Simulation summary

DFT-PBEsol predicts that SnGeSi2O8 (P2/m, No. 10) has a long-wavelength index of refraction (isotropic average) of 2.001.